DFT results

monoclinic Pb5S2SeTe2 (#12)
functional: DFT-r2SCAN
volume of the unit cell: 606.3 Å³
number of formula units Z: 2

trigonal Ga2InAs3 (#156)
functional: DFT-PBEsol
unit cell volume: 147.3 Å³
number of atoms in the cell: 6
volume per atom: 24.55 Å³

cubic CoHfLiGe (#216)
functional: DFT-PBEsol
volume of the conventional unit cell (Z = 4): 209.6 Å³

tetragonal Cr2MoW3 (#123)
functional: r2SCAN+rVV10
cell volume (6 atoms): 85.72 Å³

CdGaON (Pca21)
functional: DFT-r2SCAN
unit cell volume (16 atoms): 215.2 Å³

tetragonal Pd3S (#82)
functional: DFT-r2SCAN
volume of the conventional unit cell (Z = 8): 479.0 Å³

monoclinic In2Pd8Mn (#12)
functional: DFT-r2SCAN
conventional cell volume (22 atoms): 347.4 Å³

tetragonal HfCdMgTe4 (#82)
functional: r2SCAN+rVV10
unit-cell volume (14 atoms): 493.6 Å³

monoclinic Sr2N2F (#15)
functional: DFT-r2SCAN
volume of the unit cell (20 atoms): 359.0 Å³

V3HfCN3 (I4mm)
functional: r2SCAN+D3(BJ)
unit cell volume (16 atoms): 151.8 Å³

Pb (Fm-3m)
functional: BLYP
conventional cell volume: 139.5 Å³
number of atoms in the cell: 4

tetragonal Pd8Ta (#139)
functional: OFR2
unit cell volume (Z = 2): 266.0 Å³
volume per atom: 14.78 Å³

monoclinic Au2Cu (#12)
functional: DFT-r2SCAN
unit-cell volume (12 atoms): 188.0 Å³

BaZn2F6 (P-31m)
functional: DFT-r2SCAN
cell volume: 139.0 Å³
number of atoms in the cell: 9

triclinic Al3LiNa6Ge2O12 (#1)
functional: DFT-r2SCAN
volume of the conventional unit cell: 294.5 Å³
number of atoms in the cell: 24

monoclinic Sc4La2Sb2S (#8)
functional: DFT-PBEsol
unit-cell volume: 453.6 Å³
number of formula units Z: 2

monoclinic SnFe5 (#10)
functional: DFT-PBEsol
unit cell volume (6 atoms): 73.54 Å³

orthorhombic CaNa2Cl4 (#65)
functional: LAK
volume of the unit cell (Z = 2): 349.5 Å³

ZrPt3 (R-3m)
functional: r2SCAN+rVV10
unit cell volume (hexagonal axes, 36 atoms): 580.3 Å³

monoclinic BeSr2N2 (#12)
functional: DFT-r2SCAN
volume of the unit cell: 355.2 Å³
number of formula units Z: 4

trigonal Ca2TeCl2 (#164)
functional: HSE06+D3(BJ)
unit cell volume: 134.1 Å³
number of formula units Z: 1

hexagonal Ni5Ta (#189)
functional: PET-OMat-S (machine-learned potential)
unit-cell volume (Z = 1): 70.79 Å³

zinc blende indium(III) arsenide (#216)
functional: PBE+D3(BJ)
cell volume: 227.1 Å³
number of atoms in the cell: 8

InC (Pc)
functional: r2SCAN+rVV10
unit-cell volume: 1399 Å³
number of formula units Z: 40